Computed values

ScSi2O6 (#143) | r2SCAN | density: 2.63 g/cm³ | energy above competing phases: 89 meV/atom | cohesive energy: 6.40 eV/atom